* C₂₂H₄F₈O₂ (P1̄), at 6 GPa: r2SCAN+D3(BJ) theoretical Eg^dir 1.766 eV